DFT results

Tc₂NaAs₂ (I4/mmm) was studied in DFT (r2SCAN) (remark: the magnetic order is undecided), where its total spin moment equals 0.00 μB per formula unit.
Within r2SCAN+rVV10, Lu₂Ba₂O₅ (Ima2) is found to have a total magnetic moment of 0.00 μB per formula unit.
InNiCoMn (F4̄3m) was studied in SCAN, where its net magnetic moment equals 5.33 μB per formula unit.
IrMnTe (F4̄3m) was studied in DFT (r2SCAN), where its magnetic moment equals 4.04 μB per formula unit.
Within DFT (r2SCAN), Lu₂GeO₅ (C2/c) is found to have a net magnetic moment of 0.00 μB per formula unit.
Within r2SCAN+rVV10, Ta₄TiC₅ (I4/m) is found to have a total spin moment of 0.00 μB/formula unit.
Within HSE06+D3(BJ), AuAg₃Ru₂O₁₀ (Pmm2) (remark: doubtful: a missing or small moment may come from starting with too little spin, or none) is found to have a magnetic moment of 0.00 μB per formula unit.
Within hybrid DFT (HSE06), NaTaB₂O₆ (P3̄) is found to have a magnetic moment of 0.00 μB per formula unit.
Within DFT (r2SCAN), Co6BSiGe (P-6) (remark: another spin order may be lower) is found to have a total magnetic moment of 7.23 μB/formula unit.
Zn₉Th₂La (R3̄m) was studied in DFT (r2SCAN), where its net magnetic moment per formula unit equals 0.00 μB.
Within DFT (r2SCAN), Nb₅Ta₄Ti (P4/mmm) is found to have a magnetic moment of 0.00 μB per formula unit.
Y₇Si₃ (P6₃mc) was studied in DFT (r2SCAN) (remark: the magnetic order is undecided), where its net magnetic moment equals 2.36 μB/formula unit.
In₃Tl (Pm3̄m) was studied in DFT (r2SCAN), where its total magnetic moment equals 0.00 μB/formula unit.
Within hybrid DFT (HSE06), Zn₄SeS₃ (R3m) is found to have a total spin moment per formula unit of 0.00 μB.
Within DFT (r2SCAN), calcium gadolinium aluminate (Aem2) is found to have a net magnetic moment of 0.00 μB/formula unit.
CoCu₂O₄ (Fd3̄m) was studied in r2SCAN+U, where its net magnetic moment equals 0.99 μB per formula unit.